{"compound": "Cs2 P2 Pd3", "space_group": "P3̄m1", "method": "r²SCAN+rVV10", "volume [Å³/atom]": 33.4}
{"compound": "As1 Sb1", "space_group": "Pm3̄m", "method": "DFT (r2SCAN)", "formation energy [eV/atom]": 0.45}
{"compound": "Al1 Nb1", "space_group": "P4/mmm", "method": "DFT (r2SCAN)", "elastic constant C44 [GPa]": 114.8}
{"compound": "L11 PtAg", "method": "DFT (PBEsol)", "lowest optical phonon at the zone centre (negative if imaginary) [cm⁻¹]": 77.45, "resistivity from phonons at 300 K (in the basal plane) [μΩ cm]": 3.735, "resistivity from phonons at 300 K (along c) [μΩ cm]": 3.686, "electron-phonon coupling constant λ": 0.188, "electrons' mean free path at 300 K [nm]": 28.38}
{"compound": "Ba1 Pb1 Zn1", "space_group": "P6₃/mmc", "method": "DFT (r2SCAN)", "density [g/cm³]": 6.86, "energy above competing phases [meV/atom]": 19, "cohesive energy [eV/atom]": 2.66, "states at Fermi level [per eV per atom]": 0.13}
{"compound": "Ba1 Mg1 Te2", "space_group": "R3̄m", "method": "r²SCAN+rVV10", "change of the mean refractive index with pressure [10⁻³ per GPa]": 13.85, "largest stress-optic coefficient [per TPa]": 22.4, "largest acousto-optic figure of merit for longitudinal sound [10⁻¹⁵ s³/kg]": 17.88, "largest Brillouin figure n⁷p²/ρv [10⁻⁹ m² s/kg]": 563.3}
{"compound": "rutile-type OsO₂", "system": "external pressure of 7.5 GPa", "method": "DFT (PBEsol)", "change in volume [%]": -2.310}
{"compound": "La2Bi4Te7F4", "space_group": "R-3m", "method": "r²SCAN+rVV10", "formation energy [eV/atom]": -1.77}